Calculated properties

HSE06+D3 run on Ge2Te3 in P-31m finished: share of the heat-carrying phonons' scattering that is by four-phonon collisions at 300 K by the Boltzmann equation in HSE06 = 5.9 %, free path beyond which half of the heat is carried at 300 K by the Boltzmann equation in HSE06 = 23.7 nm
HSE06+D3 run on SnSb2Te4 in R-3m, temperature: 300 finished: share of the heat-carrying phonons' scattering that is by four-phonon collisions at 300 K by the Boltzmann equation in HSE06 = 10.7 %, free path beyond which half of the heat is carried at 300 K by the Boltzmann equation in HSE06 = 8.6 nm